Computed values

With r2SCAN+rVV10 shifted to the HSE06 gap, we obtain for monoclinic Ag1 Te3 Tl1 in #15 a RI (long-wavelength limit) of 4.25, an electronic dielectric constant of 18.0, an index of refraction n for 589 nm light of 4.42, a birefringence in the long-wavelength limit of 1.744, a birefringence Δn at 589 nm of 1.429 and an energy at which direct absorption first reaches 1 per micrometre of 1.27 eV. With r2SCAN+U, we obtain for monoclinic O18 Sr1 V8 in #13 a rigidity modulus of 37 GPa and an E of 91 GPa. Calculations on C$_{\mathrm{O}}$ in orthorhombic BeSeO$_3$·H$_2$O in #19 (under growth conditions most conducive to the defect, on the 4a site at (0.21, 0.83, 0.88)) with r2SCAN with HSE06 band edges yield a defect formation energy at the valence band maximum (q = +2) of 2.90 eV, a defect formation energy at the valence band maximum (q = +1) of 4.65 eV, a defect formation energy at the valence band maximum (q = -1) of 10.73 eV and a defect formation energy at the valence band maximum (q = -2) of 14.34 eV. Calculations on Mg$_{\mathrm{Ge}}$ in A15 Mo$_3$Ge (1 in every 8 substituted) with MS-PBEl (remark: doubtful: it includes the strain energy of another functional's geometry) yield a substitutional energy of 1.49 eV. With the study of a defect (r2SCAN, against HSE06's band edges), we obtain for Mn on Ga's site in GaAl7O12 in R-3 a defect formation energy for a midgap Fermi level, minimized over the allowed atomic chemical potentials of 0.35 eV. Calculations on Pnma MoGe2(001) on I-42d AgGaTe2(101) with r2SCAN+rVV10 yield a smallest cross-interface atomic separation of 2.53 angstrom and an interface dipole (ID) of -0.48 eV. Calculations on monoclinic Cu3 F12 K2 Rh1 in #5 with DFT-r2SCAN yield a net spin moment of 0.00 μ_B/atom. Calculations on rhombohedral Ag1 La2 Mg16 in #160 with DFT-r2SCAN yield a shortest Mg–Ag bond length of 2.90 angstrom, a d$_{NN}$(Mg–Mg) of 2.95 angstrom, a shortest La–Ag bond length of 3.46 angstrom and a shortest La–Mg bond length of 3.62 angstrom. Calculations on monoclinic O3 W1 in #14 with DFT-r2SCAN yield an electron polaron coupling constant α of 1.74, an electron polaron binding energy of 137 meV and an average LO phonon energy of 78 meV. With HSE06 with spin–orbit coupling, we obtain for the GaSb/GaAsSb (Sb content 87.5%) heterojunction, strained to GaSb (001) a conduction band offset E$_c$(GaAs$_{0.125}$Sb$_{0.875}$) − E$_c$(GaSb) of -0.163 eV, a valence band offset E$_v$(GaSb) − E$_v$(GaAs$_{0.125}$Sb$_{0.875}$) of 0.0119 eV, a calculated band gap of GaSb of 0.589 eV and a calculated band gap of GaAs$_{0.125}$Sb$_{0.875}$ of 0.438 eV. Calculations on F-43m TbNiSb(100) on Fd-3m Ge(100) with r2SCAN+rVV10 yield a work of separation per unit area of 1.78 J/m^2, a smallest cross-interface atomic separation of 2.23 angstrom and an interface dipole (ID) of -0.735 eV. With r2SCAN+rVV10, we obtain for monoclinic Cr1 Sb1 Se3 in #11 a monolayer IP of 5.17 eV, an electron affinity of the monolayer of 4.70 eV, a single-layer total magnetization of 3 μB per formula unit, a layer thickness d (between outermost atomic centres) of 6.46 angstrom, a strain ε of the layer when freed from the bulk of 0.0 % and a layer-to-layer distance in the crystal of 9.48 angstrom. Calculations on tetragonal Al1 Mn2 in #139 with optB88-vdW yield a mean density of states in a window of roughly ±0.4 eV centred on E$_F$ of 0.839 states/eV per atom. Calculations on TaIr on an InAs (001) substrate with DFT-r2SCAN yield an interface energy E$_{int}$ of 1.08 J/m^2. With r2SCAN+U, we obtain for tetragonal Ga1 Mo1 O6 Zr1 in #102 an average Bader volume per Ga atom of 7.1 Å^3, an average Bader volume per Zr atom of 10.0 Å^3, an average Bader volume per Mo atom of 9.4 Å^3 and an average Bader volume per O atom of 12.6 Å^3. With rev-vdW-DF2, we obtain for orthorhombic S8 Ta1 V1 W2 in #44 a mean density of states in a window of roughly ±0.4 eV centred on E$_F$ of 0.330 states/eV per atom, a spin polarisation near the Fermi level of -8.54 % and a maximum site-projected spin moment of 0.727 Bohr magnetons. Calculations on a two-dimensional structure of rhombohedral H1 Nb1 S2 in #160 (2-layer-thick film) with rev-vdW-DF2 yield a cleaving energy of 0.36 J/m^2. With r2SCAN+U, we obtain for SrCo2F6 in P-31m a net spin moment of 0.67 μ_B/atom. Calculations on Sr$_4$Al$_6$O$_{12}$Te sodalite with DFT-r2SCAN (remark: signs depend on the cell's orientation) yield a lattice contribution to the linear electro-optic coefficient r$_{41}$ of -0.26 pm/V. With r2SCAN+rVV10, we obtain for triclinic C$_{13}$H$_9$Cl$_2$N$_5$O$_2$S in #2 an average Bader charge of C of 0.14 e, an average Bader charge of H of 0.16 e, an average Bader charge of O of -1.38 e, an average Bader charge of N of -0.65 e, an average Bader charge of S of 3.18 e and an average Bader charge of Cl of -0.20 e. Calculations on orthorhombic Al2 Au3 La1 in #63 with DFT-r2SCAN (remark: metallic, and in good metals electrons carry most of the heat) yield a ratio of bulk to shear moduli (K/G) of 3.02, a longitudinal elastic wave velocity (v$_l$) of 3.61 km/s, a transverse sound velocity of 1.73 km/s, an average sound velocity of 1.95 km/s, a characteristic Debye temperature Θ of 212 K and an amorphous limit of the lattice thermal conductivity of 0.53 W/(m K). With DFT-r2SCAN, we obtain for tetragonal Ge3 Mn1 Ni12 in #123 a m(Mn) of 3.60 Bohr magnetons. Calculations on O$_{\mathrm{N}}$ in monoclinic C$_6$H$_5$Cu$_2$N$_5$ in #14 (Wyckoff 4e, x = 0.29, y = 0.06, z = 0.78) with DFT-HSE06 (remark: further charges may be stable) yield a (+/0) thermodynamic transition level above the valence band edge of 2.11 eV and a (+/0) thermodynamic transition level below the conduction band edge of 0.90 eV. Calculations on monoclinic Cs2 Pu1 S4 Th1 in #10 with r2SCAN+rVV10 yield a formation energy of -1.97 eV/atom.